Computed values

crystal & symmetry & method & result \\
\hline
HfPdBa$_{2}$O$_{6}$ & Fm$\bar{3}$m & r2SCAN meta-GGA & single-axis r.m.s. amplitude of vibration of Hf at 0 K 2.6 pm; single-axis r.m.s. amplitude of vibration of Hf at 300 K 5.2 pm \\
cobalt antimony sulfide (CoSbS) & Pbca & r2SCAN meta-GGA & single-axis r.m.s. amplitude of vibration of S at 0 K 4.5 pm; single-axis r.m.s. amplitude of vibration of S at 300 K 6.7 pm; single-axis r.m.s. amplitude of vibration of Co at 0 K 3.7 pm; single-axis r.m.s. amplitude of vibration of Co at 300 K 6.2 pm; single-axis r.m.s. amplitude of vibration of Sb at 0 K 3.2 pm; single-axis r.m.s. amplitude of vibration of Sb at 300 K 6.3 pm \\